Calculated properties

Formula  Symmetry  Method  Calculated Eg (direct) [eV]
BaReN₃  C2/c  HSE06  2.92